Simulation summary

r2SCAN with HSE06 band edges gives a chlorine atom occupying an oxygen lattice site (Cl_O) in SrMoO4 (P21/c) (site 4e, (x, y, z) = (0.34, 0.6, 0.01), μ limit with the lowest defect E_form) (remark: further charges may be stable) a formation energy with Fermi level at valence band top (charge +1) of -2.01 eV and a formation energy with Fermi level at valence band top (charge 0) of 1.94 eV.
SCAN+rVV10 predicts that Na2PbHfSe4 (P2/m) has a calculated smallest direct gap of 0.726 eV.